r2SCAN gives tetragonal intermetallic Au2NiSn (P4/mmm) a resistivity–mean free path product in the basal plane of 9.409 10⁻¹⁶ Ω m² and a ρ_0λ along c of 9.425 10⁻¹⁶ Ω m².
r2SCAN predicts that tetragonal intermetallic TiNbCu2 (P4/mmm) (keeping the TiNbZn2 lattice) has a resistivity–mean free path product in the basal plane of 5.430 10⁻¹⁶ Ω m².
PBEsol gives tetragonal intermetallic ZrAgAl2 (P4/mmm) (keeping the ZrCuAl2 lattice) a resistivity–mean free path product in the basal plane of 15.80 10⁻¹⁶ Ω m² and a ρ_0λ along c of 10.55 10⁻¹⁶ Ω m².
PBEsol gives hexagonal intermetallic PdCu2Sn2 (P-6m2) a resistivity–mean free path product in the basal plane of 12.54 10⁻¹⁶ Ω m², a ρ_0λ along c of 16.87 10⁻¹⁶ Ω m², a polycrystalline Poisson's ratio ν (Hill average) of 0.358, a polycrystalline longitudinal elastic wave velocity v_l of 4.225 km/s, a shear sound speed (polycrystalline) of 1.986 km/s and a Debye temperature from elastic constants of 255.4 K.
PBEsol gives Zr3PdZn2 (P4mm) a resistivity–mean free path product in the basal plane of 14.32 10⁻¹⁶ Ω m², a ρ_0λ along c of 34.96 10⁻¹⁶ Ω m², a polycrystalline Poisson's ratio ν (Hill average) of 0.338, a polycrystalline longitudinal elastic wave velocity v_l of 4.842 km/s, a shear sound speed (polycrystalline) of 2.393 km/s and a Debye temperature from elastic constants of 304.7 K.
PBEsol gives tetragonal BaMgPtGe2 (barium magnesium platinum germanide) (I-4m2) a resistivity–mean free path product in the basal plane of 17.94 10⁻¹⁶ Ω m², a ρ_0λ along c of 21.48 10⁻¹⁶ Ω m², a polycrystalline Poisson's ratio ν (Hill average) of 0.261, a polycrystalline longitudinal elastic wave velocity v_l of 4.014 km/s, a shear sound speed (polycrystalline) of 2.283 km/s and a Debye temperature from elastic constants of 271.6 K.
r2SCAN predicts that tetragonal Ge2W (I4/mmm) has a resistivity–mean free path product in the basal plane of 43.70 10⁻¹⁶ Ω m² and a ρ_0λ along c of 31.05 10⁻¹⁶ Ω m².
PBEsol predicts that tetragonal Y2HfNbSi2 (yttrium hafnium niobium silicide) (P-4m2) has a resistivity–mean free path product in the basal plane of 18.16 10⁻¹⁶ Ω m², a ρ_0λ along c of 35.73 10⁻¹⁶ Ω m² and a polycrystalline Poisson's ratio ν (Hill average) of 0.298.